First-principles data

Compound	Symmetry	System	Method	Remark	Result
BaBiRh2Sb	#11	-	r²SCAN	-	optical absorption per unit volume of a small spherical particle in water between 400 and 700 nm 25 μm²/μm³; optical absorption per unit volume of a small spherical particle in water between 700 and 1350 nm 7.1 μm²/μm³
Gd2SiO5	P21/c	-	r²SCAN	-	average Bader charge of Gd 2.21 e; average Bader charge of Si 3.31 e; average Bader charge of O -1.54 e
CHf2N3V2	#123	-	r²SCAN	doubtful	ΔEf -1.36 eV atom⁻¹
C2Hf3N	#71	(011) slab, half a plane of N termination above Hf	r²SCAN	-	outward relaxation of surface N atoms relative to the slab center -0.21 Å
ScRuSbO6	P42nm	-	r2SCAN shifted to the HSE06 gap	-	computed absorption edge offset above Eg 0.03 eV; direct absorption onset at α = 10 μm⁻¹ 3.38 eV; direct absorption coefficient at 589 nm 0.00 per μm; ideal solar cell efficiency η (thickness L = 0.5 μm, direct absorption) 10.1 %
AsPS4Ti4	#10	-	r2SCAN+D3(BJ)	-	calculated density 3.939 g/cc; average nearest-neighbor distance 2.429 Å; cell length a 6.015 Å; unit cell dimension b 3.462 Å; c-axis lattice parameter 8.849 Å; conventional unit cell angle β 103.2 °
PdSe	#84	-	r²SCAN	-	vibrational free energy at 50 K 30 meV/atom; vibrational free energy at 100 K 26 meV/atom; vibrational free energy at 200 K 6 meV/atom; vibrational free energy at 298 K -24 meV/atom; vibrational free energy at 600 K -161 meV/atom; vibrational free energy at 1000 K -402 meV/atom
Mg6GaSi	Amm2	-	r²SCAN	-	per-atom electron population of the occupied Ga(4s) states 1.7; centroid of the occupied Ga 4s PDOS (EF = 0) -6.34 eV; per-atom electron population of the occupied Ga(4p) states 3.8; centroid of the occupied Ga 4p PDOS (EF = 0) -2.39 eV; per-atom electron population of the occupied Si(3p) states 4.2; centroid of the occupied Si 3p PDOS (EF = 0) -2.76 eV